First-principles data

- Fe2Ni8Rh (space group C2/m): r²SCAN bulk modulus B$_{0}$ 215 GPa
- Ni$_{8}$Zn$_{7}$LiO$_{16}$ (space group R$\bar{3}$m, rhombohedral): r2SCAN+U bulk modulus B$_{0}$ 194 GPa
- In$_{4}$Cu$_{2}$Ag (space group R$\bar{3}$m, rhombohedral): r²SCAN bulk modulus B$_{0}$ 71 GPa
- AgLa$_{2}$Si$_{3}$ (space group Fmmm, orthorhombic): r²SCAN bulk modulus B$_{0}$ 89 GPa
- Ni$_{3}$B$_{2}$O$_{6}$ kotoite: r²SCAN bulk modulus B$_{0}$ 170 GPa
- baryte (BaSO$_{4}$): r2SCAN+rVV10 bulk modulus B$_{0}$ 63 GPa; vs observed: bulk modulus 58.9 GPa (barite, isotropic polycrystal average)
- Ga$_{2}$Ag$_{6}$Ba (space group P4/mmm, tetragonal): r²SCAN bulk modulus B$_{0}$ 67 GPa
- orthorhombic perovskite GaHoO$_{3}$: r²SCAN bulk modulus B$_{0}$ 206 GPa
- SnRuLa$_{3}$ (space group Pm$\bar{3}$m, cubic): PBEsol bulk modulus B$_{0}$ 59 GPa
- TaRuO$_{4}$ (space group I4$_{1}$md, tetragonal): r²SCAN bulk modulus B$_{0}$ 253 GPa
- Cu$_{4}$KAsS$_{4}$ (space group P2$_{1}$, monoclinic): r²SCAN bulk modulus B$_{0}$ 47 GPa
- Au$_{2}$CdF$_{8}$ (space group P4/mcc, tetragonal): r²SCAN bulk modulus B$_{0}$ 26 GPa
- Mg$_{2}$SrO$_{3}$ (space group Immm, orthorhombic): r²SCAN bulk modulus B$_{0}$ 123 GPa
- Al$_{4}$Si$_{3}$O$_{12}$ (space group Pnma, orthorhombic): r²SCAN bulk modulus B$_{0}$ 98 GPa
- Al$_{4}$Ag (space group R$\bar{3}$m, rhombohedral): r²SCAN bulk modulus B$_{0}$ 98 GPa
- TlAg$_{2}$KSe$_{2}$ (space group P$\bar{3}$m1, trigonal): r²SCAN bulk modulus B$_{0}$ 35 GPa